First-principles data

Rh2ZrSi [Cmcm, #63] was studied in DFT (r2SCAN), where its cell volume per atom equals 15 Å³ per atom.